Computed values

compound; symmetry; method; remark; result
orthorhombic In7Pb5; Pmm2; GGA-PBEsol; -; unit cell volume (12 atoms) 331.9 Å³
tetragonal CaTi2Ir2; I4/mmm; r²SCAN+rVV10; -; unit cell volume (Z = 2) 192.0 Å³
wurtzite ZnO; P6_3mc; rev-vdW-DF2; -; "conventional cell volume 48.28 Å³; number of formula units Z 2"
B1 GaP; -; GFN1-xTB (tight binding); -; unit cell volume (8 atoms) 149.2 Å³
monoclinic Bi8V7MoO32; C2; r²SCAN; -; "conventional cell volume 1280 Å³; number of formula units Z 2"
rhombohedral Ti7VC4; R3m; MACE-MPA-0 (machine-learned potential); -; "unit cell volume (hexagonal axes) 469.7 Å³; number of formula units Z 3; volume per atom 13.05 Å³"
tetragonal YCu2Zn2; P4/nmm; r²SCAN; -; unit-cell volume (Z = 2) 166.2 Å³
tetragonal TlNiF4; I4_1/a; r²SCAN+U; -; "unit cell volume 412.3 Å³; number of formula units Z 4"
tetragonal Sc4O5; I4/m; r²SCAN+rVV10; -; "unit cell volume 207.5 Å³; number of atoms in the cell 18; volume per atom 11.53 Å³"
triclinic Mg2Cd2AsSe2I; P1; r²SCAN; -; "conventional cell volume 238.6 Å³; number of formula units Z 1"
rhombohedral CdGaAsSe; R3m; r²SCAN; -; "unit-cell volume (hexagonal axes, Z = 3) 306.3 Å³; volume per atom 25.53 Å³"
Mg2Cd4Se5Te; P3m1; r²SCAN+SOC; -; unit-cell volume (12 atoms) 348.7 Å³
trigonal Ba2LaTi3H3O6; P-3m1; r²SCAN; -; "unit cell volume (Z = 1) 190.5 Å³; volume per atom 12.70 Å³"
spinel Co2SiO4; -; r²SCAN; -; cell volume (Z = 8) 538.2 Å³
YInO3; R32; AM05; -; "conventional cell volume (hexagonal axes) 409.1 Å³; number of formula units Z 6"
tetragonal CaMgGa3; I-4m2; r²SCAN; -; "cell volume 206.2 Å³; number of atoms in the cell 10; volume per atom 20.62 Å³"
monoclinic TiSi2O6; C2; rigid-ion Morse (force field); -; "volume of the unit cell 258.6 Å³; number of atoms in the cell 18"
1T-PtS2; P-3m1; DFT-LDA; doubtful: it relaxed to a cell whose proportions differ from the given one's by over 8%; "unit-cell volume (Z = 1) 49.57 Å³; volume per atom 16.52 Å³"
monoclinic Fe2PdCl8; C2/m; r²SCAN+U+rVV10; -; "unit cell volume 573.1 Å³; number of formula units Z 2; volume per atom 26.05 Å³"
rhombohedral CuGaC4PN3; R3m; DFT-LDA; -; "cell volume V (hexagonal axes) 619.4 Å³; number of formula units Z 3"
scheelite-type LaAsO4; -; r²SCAN; -; "cell volume V (Z = 4) 320.0 Å³; volume per atom 13.33 Å³"
triclinic Sr3ZnIn8I32; P1; optB86b-vdW; -; unit-cell volume (Z = 1) 1939 Å³
KrH2; P42/mnm; r²SCAN+rVV10; doubtful; "unit-cell volume (6 atoms) 165.4 Å³; volume per atom 27.57 Å³"
tetragonal AuBe12; I4/mmm; GGA-PBE; -; unit cell volume (26 atoms) 229.6 Å³